Simulation summary

## CdTe in P4₂/mnm, No. 136
MS-PBEl results
conventional cell volume (8 atoms): 299.5 Å³

## CdHgZn₂Te₄ in I4̄, No. 82
HSE06 results
unit cell volume: 511.5 Å³
number of formula units Z: 2